DFT results

Compound & Space group & Theory & Permittivity at 633 nm (ε1) & Permittivity at 633 nm (ε2) \\
\hline
TmRu$_4$B$_4$ & I4$_1$/acd & r2SCAN & 6.6 & 29 \\
BaRu2B2 & I4/mmm & r2SCAN & 9.5 & 11 \\
HfRuAl$_5$ & P4/mmm & r2SCAN & 2.4 & 23 \\
La$_4$IrTeSe$_2$ & P2/m & r2SCAN+rVV10 & 5.7 & 3.8 \\
Ca2Rh3Ga & R-3m & r2SCAN & -6.1 & 23 \\
ScTiCo$_4$ & F$\bar{4}$3m & r2SCAN & -5.5 & 26 \\
Ba$_5$LaPt$_4$ & C2/m & r2SCAN & -0.63 & 8.1 \\
Sc$_3$PTe$_2$ & C2/m & r2SCAN & 4.7 & 7.6 \\
HfMnB$_4$ & P6/mmm & r2SCAN & 4.5 & 22 \\
MgHfB$_4$ & Immm & r2SCAN & 3.6 & 14 \\
Cu3Au2Ga2 & C2/m & r2SCAN & -15 & 16 \\
Bi$_2$InO$_6$ & P321 & r2SCAN & 3.6 & 4.9 \\